Simulation summary

Crystal; Space group; Functional; Total spin moment [μB/formula unit]
SiC; Pmn21; DFT (r2SCAN); 0.00
Ca2YTh3Sb6; C2/c; DFT (r2SCAN); 0.00
CoPtCu2Al4; P4mm; DFT (PBEsol); 0.44
Rb2Na2BaP2; P21/m; r²SCAN+rVV10; 0.00